DFT results

Task: estimate the r²SCAN result for Ag$_{6}$SnZn (P-1).
Answer: Ag–Zn nearest-neighbor distance 2.72 angstrom and Ag–Sn nearest-neighbor distance 2.86 angstrom

Q: What does HSE06 give for β-yttrium fluorosulfide?
A: The calculated bandgap is 3.6 eV.

As measured, MgGeO3 (phase not stated) has a refractive index of 1.741 (at 589 nm, least principal value).
Q: What does HSE06+BSE give for CaIrO3-type magnesium metagermanate?
A: The refractive index at 589 nm including excitonic effects is 1.927.

Task: estimate the r²SCAN result for Ga$_{5}$Pd$_{3}$Y$_{2}$ (Ibam).
Answer: interband part of Im ε(ω) at a photon energy of 3 eV 12 and interband part of Im ε(ω) at a photon energy of 5 eV 7.6

Q: What does r2SCAN+rVV10 with HSE06 band edges give for orthorhombic Li$_{2}$PdO$_{2}$(001) contacted by cubic CoSi$_{2}$(110) (remark: this method failed a lab check: a barrier's change between two metals on one substrate)?
A: The electron Schottky barrier is 1.66 eV and the hole Schottky barrier is 1.59 eV.

Task: estimate the r2SCAN+rVV10 result for AsGe$_{3}$P$_{2}$ (C2/m).
Answer: root mean square displacement (RMSD) of P along the crystallographic a axis at 298 K 0.115 angstrom, rms displacement u$_{rms}$ of P along [010] at T = 298 K 0.093 angstrom and rms displacement of P along c at 298 K 0.099 angstrom

Task: estimate the r2SCAN+rVV10 with HSE06 band edges result for the point defect $\mathrm{F_{S}}$ in BiS$_{3}$Sc (P2$_{1}$/m) (at (0.52, 0.25, 0.36) on a 2e lattice site).
Answer: (+1/0) level relative to the valence band maximum 1.80 eV and (+1/0) level's depth below the conduction band minimum 0.01 eV

Task: estimate the r²SCAN result for the point defect $\mathrm{v_{O}}$ (q = 0) in Ca$_{3}$Gd$_{4}$O$_{9}$ (R3) (9b site (0.04, 0.71, 0.48), under O-rich conditions) (remark: Another defect let the crystal relax to a form that is 2 meV per atom lower, so the crystal is unstable at 0 K, and these numbers are for the undistorted form).
Answer: unrelaxed E$_{form}$ 6.74 eV and change in net magnetisation 0.0 μ_B

Q: What does HSE06 give for FeMnSi$_{2}$Y (I-4m2)?
A: The calculated bandgap is 0.0 eV.

Task: estimate the BEEF-vdW result for RuOs2Pd4 (C2/m).
Answer: volume per atom 15 Å3/atom

Task: estimate the r²SCAN result for the ($\mathrm{Ga_{Hf}}$ + $\mathrm{Y_{Hf}}$) complex in HZO (Pc) (long-range-ordered alloy) (remark: some electrons of Ga_Hf–Y_Hf(-4) may be the host's own; the host may rearrange around Ga_Hf–Y_Hf(-4)).
Answer: metastable (-3/-4) level relative to the valence band maximum 4.56 eV

Q: What does r2SCAN+U+rVV10 give for LiCoCl3 (P21/m)?
A: The main component V$_{zz}$ of the EFG tensor at Li is 0.08 ×10²¹ V/m², the η of the EFG at Li is 0.20, the Li NQCC (absolute value) is 0.077 MHz, the max. NQR freq. (Li) is 0.039 MHz, the main component V$_{zz}$ of the EFG tensor at Co is 0.49 ×10²¹ V/m² and the η of the EFG at Co is 0.55.